KCr3S5 (C2/m) by r²SCAN -> mean Bader charge (K) 0.83 e, mean Bader charge (Cr) 1.40 e, mean Bader charge (S) -1.01 e
WMoTe2Se2 (P-3m1) by r²SCAN+rVV10 -> volume 23.0 Å³ per atom
Ba2CaCu2MoO8 (P4/mmm) by r²SCAN+U -> quadrupole coupling size (Ca) 1.04 MHz, highest NQR line (Ca) 0.222 MHz, field gradient Vzz (Cu) -6.64 ×10²¹ V/m², field gradient's asymmetry (Cu) 0.00, quadrupole coupling size (Cu) 35.3 MHz, highest NQR line (Cu) 17.7 MHz
ZrP2O7 (Pnnm), Li at an interstitial site (Li_i), in the growth that favours it most by r²SCAN with HSE06 band edges (remark: further charges may be stable; The perfect crystal gains by a distortion that a defect or a carrier set off in another calculation, so it is probably unstable at 0 K, and these numbers are for the undistorted form) -> formation energy with Fermi level in mid gap 0.03 eV
BaIn2P2 (P21/m), holes by HSE06+SOC -> highest power factor over relaxation time (300 K) 4.7 ×10¹⁰ W/(m K² s), highest power factor over relaxation time (600 K) 13 ×10¹⁰ W/(m K² s), highest power factor over relaxation time (900 K) 21 ×10¹⁰ W/(m K² s)
K2Pt(SH)6 (P-3) by r²SCAN+SOC -> valence spin splitting 0.00 meV, valence spin splitting coefficient α 0.00 eV Å, conduction spin splitting 0.00 meV, conduction spin splitting coefficient α 0.00 eV Å
PuOCl (P4/nmm) by r²SCAN+U -> energy above hull 0.0 meV/atom, density 8.84 g/cm³; vs measured: density 8.81 g/cm³ (tetragonal, 293 K)
Ba2Cu3Zn (Fmmm) by r²SCAN -> states at the Fermi level 0.64 per eV per atom
Mo2Ru3Ag3 (Amm2) by AM05 -> density of states within about 0.2 eV of the Fermi level 0.661 states/eV per atom
palmierite-type Sr3(PO4)2, Li at an interstitial site (Li_i), in the growth that favours it most by r²SCAN with HSE06 band edges (remark: further charges may be stable) -> formation energy with Fermi level in mid gap 1.27 eV
ReBr3 (R-3m) by r²SCAN+rVV10 -> bulk over shear modulus 1.85, longitudinal sound speed 2.10 km/s, transverse sound speed 1.18 km/s, mean sound speed 1.31 km/s, Debye temperature 126 K, minimum lattice thermal conductivity 0.26 W/(m K)
HfPt (Pnma) by r²SCAN -> states at the Fermi level per eV per atom of its element (Hf 5d) 0.75, states at the Fermi level per eV per atom of its element (Pt 5d) 0.11
VRh3(110) (Pm-3m)/Ca3SiO(001) (Pnma) interface by r²SCAN+rVV10 (remark: this method failed a lab check: work of separation) -> work of separation 2.58 J/m²
C14H30N8O4Pt (P-1) by r²SCAN+rVV10 -> nearest neighbours (O–H) 0.98 Å, nearest neighbours (N–H) 1.02 Å, nearest neighbours (C–H) 1.08 Å, nearest neighbours (C–O) 1.26 Å, nearest neighbours (C–N) 1.32 Å, nearest neighbours (Pt–N) 2.01 Å
Mo2TeSe3 (P3m1) by r²SCAN+D4 -> formation energy -0.63 eV per atom
a-Ge0.5Si0.5O1.22N0.52 deposited on 4H-SiC by r²SCAN with hybrid band edges (remark: a learned potential made the glass) -> hole barrier 1.322 eV